trigonal Ru2Fe7Si9 (P-3m1, No. 164) (element: Fe) was studied in r²SCAN, contact part, where its contact hyperfine field at Fe equals 0.00 T.